Computed values

Within DFT-r2SCAN, SmRh6Ge4 (space group No. 187) is found to have a cell volume per atom of 15.5 Å^3/atom.
Within r2SCAN with spin–orbit coupling, RbMg4Mn6O15 (space group Im-3m) is found to have an orbital contribution to the Mn magnetic moment with spins oriented along the a axis of -0.013 μ_B.
ScNb2Si2 (space group P4/mbm) was studied in HSE12s, where its electronic DOS in a window of about ±0.2 eV centered on the Fermi energy equals 0.305 states/eV per atom.
Within DFT-PBEsol, the (210) facet of Pt$_{3}$IrSi$_{2}$ (space group #115) is found to have a workfunction of 5.15 eV.
Within PET-MAD-S 1.6 (machine-learned potential), neutral Zn$_{\mathrm{Cd}}$ in ordered Cd$_{0.25}$Hg$_{0.25}$Zn$_{0.5}$Te (space group #25) (32-atom supercell, referenced to the pure elements) is found to have an E$_{form}$ of 0.00 eV.
A vanadium interstitial in V$_{2}$O$_{11}$Se$_{2}$ (space group #15) was studied in r2SCAN with HSE06 band edges, where its ZPL position for hole capture by a center of charge +2 equals 2.08 eV, its d$_{FC}$ (hole capture, initial charge state +2) equals 1.43 eV and its average vibrational quantum for hole capture by a center of charge +2 equals 49 meV.
Rh$_{2}$NbMg (space group #139) was studied in DFT-r2SCAN, where its wavelength of the reflectance dip equals 520 nm and its reflectance at the local minimum of the reflection spectrum equals 49 %.
Within r2SCAN with spin–orbit coupling, electrons in PtRb$_{2}$H$_{4}$ (space group #136) is found to have an absolute Seebeck coefficient S(T = 600 K) at doping level N = 1e+18 cm⁻³ of -712 uV/K, an absolute Seebeck coefficient S(T = 600 K) at doping level N = 1e+19 cm⁻³ of -514 uV/K, an absolute Seebeck coefficient S(T = 600 K) at doping level N = 1e+20 cm⁻³ of -318 uV/K and an absolute Seebeck coefficient S(T = 600 K) at doping level N = 1e+21 cm⁻³ of -136 uV/K.
Within DFT-r2SCAN, Gd$_{5}$Si$_{3}$C (space group #193) is found to have an occupied C 2p band center relative to the Fermi level of -1.53 eV.
Nb6Mo5Pd (space group Immm) was studied in DFT-r2SCAN, where its Nb 4d partial density of states at the Fermi level per eV per Nb atom equals 0.38, its Mo 4d partial density of states at the Fermi level per eV per Mo atom equals 0.51 and its Pd 4d partial density of states at the Fermi level per eV per Pd atom equals 0.28.
Within DFT-r2SCAN, AgSbS$_{2}$ (space group #166) is found to have an E$_{f}$ of -0.19 eV/atom. Experiment gives AgSbS2 (phase not stated) a formation enthalpy of -103 kJ/mol (298 K, EMF).
Ba$_{6}$Te$_{3}$SCl$_{2}$ (space group #12) was studied in r2SCAN+rVV10, where its number of electrons in occupied 5p states per Ba atom equals 6.0, its occupied Ba 5p band center relative to the Fermi level equals -14.92 eV, its number of electrons in occupied 5s states per Te atom equals 1.8, its occupied Te 5s band center relative to the Fermi level equals -11.70 eV, its number of electrons in occupied 5p states per Te atom equals 5.4 and its occupied Te 5p band center relative to the Fermi level equals -3.46 eV.
BiDyNa$_{2}$S$_{4}$ (space group #10) was studied in r2SCAN shifted to the HSE06 gap, where its refractive index in the long-wavelength limit equals 2.53, its optical dielectric constant equals 6.41, its refractive index at 589 nm equals 2.73, its birefringence Δn at long wavelengths equals 0.187, its birefringence Δn at 589 nm equals 0.249 and its Abbe number equals 9.9.
Within DFT-r2SCAN, PdIr$_{4}$Sc$_{5}$ (space group #123) is found to have a minimum scandium–iridium bond distance d$_{min}$ of 2.76 Å and a minimum scandium–palladium bond distance d$_{min}$ of 2.87 Å.
Within DFT-r2SCAN, the (101) facet of IrBa$_{2}$O$_{4}$ (space group #139) (top layer half a plane of O, then Ba) is found to have a surface energy γ of 0.96 J/m².
YNi2Au3 (space group Pc) was studied in DFT-r2SCAN, where its cell volume per atom equals 16.6 Å^3/atom.
AgZnPO4 (space group I-4) (-0.8% biaxial strain in the (001) plane) was studied in DFT-PBEsol, where its lowest q = 0 optical phonon frequency ν$_{opt}$ (minus sign if imaginary) equals 71.67 1/cm, its orientationally averaged electronic relative permittivity ε$_{r}$,∞ equals 3.154, its long-wavelength refractive index n$_{∞}$ averaged over polarisation directions equals 1.776 and its birefringence (n$_{e}$ − n$_{o}$) equals -0.005.
AgSb$_{2}$As (space group #99) was studied in DFT-r2SCAN, where its spin polarization P of the electric current (P < 0 for minority spin) equals 0.00 %, its lowest plasma frequency ω$_{p}$ along any direction equals 5.40 eV, its free-carrier plasma frequency along the direction where it is highest equals 6.17 eV, its product of bulk resistivity and electron mean free path equals 14.2 10⁻¹⁶ Ω m², its minimum ρλ over the transport axes equals 13.2 10⁻¹⁶ Ω m² and its ρ$_{0λ}$ along the worst transport axis equals 16.9 10⁻¹⁶ Ω m².
Within r2SCAN+rVV10, TiHf$_{2}$Te$_{6}$ (space group #12) is found to have an electronic DOS in a window of about ±0.2 eV centered on the Fermi energy of 0.275 states/eV per atom.
Within DFT-r2SCAN, ZnPd$_{9}$Mn$_{2}$ (space group #123) is found to have a calculated band gap of 0.00 eV.
Ga$_{3}$Rh$_{2}$Hf$_{3}$ (space group #189) was studied in DFT-r2SCAN, where its electric field gradient V$_{zz}$ at Ga equals -6.96 ×10²¹ V/m², its EFG asymmetry parameter η at the Ga site equals 0.26, its Ga quadrupolar coupling constant C$_{Q}$ (absolute value) equals 28.8 MHz and its highest-frequency Ga NQR line equals 14.6 MHz.
Electrons in Al$_{2}$InN$_{3}$ (space group #36) was studied in r2SCAN with spin–orbit coupling, where its absolute Seebeck coefficient S(T = 600 K) at doping level N = 1e+18 cm⁻³ equals -419 uV/K, its absolute Seebeck coefficient S(T = 600 K) at doping level N = 1e+19 cm⁻³ equals -228 uV/K and its absolute Seebeck coefficient S(T = 600 K) at doping level N = 1e+20 cm⁻³ equals -79 uV/K.
cubic perovskite NbSrO$_{3}$ ((111) plane strained biaxially by +0.8%) was studied in PBEsol+DMFT, where its largest local d moment surviving at long times in the paramagnet equals 0.186 μ_B, its max. d-shell μ$_{inst}$ equals 1.493 μ_B and its quasiparticle mass enhancement factor m*/m$_{b}$ equals 1.220.
Within DFT-HSE06, C on O's site next to Li on Ga's site in β-Ga2O3 (space group C2/m) (remark: C_O–Li_Ga(-1) has rearranged away from the named sites) is found to have a trap level E$_{t}$ − E$_{v}$ (-/2+) of 3.47 eV and a trap depth E$_{c}$ − E$_{t}$ (-/2+) of 0.71 eV.